crystal	space group	case	method	result
Cu₂InAlS₄	I4̄, No. 82	(101) surface, Cu termination above S and Cu, from the bulk band edges	r²SCAN	surface electron affinity χ 4.19 eV
TiMnIrGe	F4̄3m, No. 216	-	GGA-PBEsol	volume 13.1 Å^3/atom